Calculated properties

Mg2V3O8 [C2/m, monoclinic] by WC -> N(E) within ~0.4 eV of E_F 0.306 states/eV per atom, near-E_F spin polarization 52.77 %, largest local magnetic moment (spin contribution) 0.880 Bohr magnetons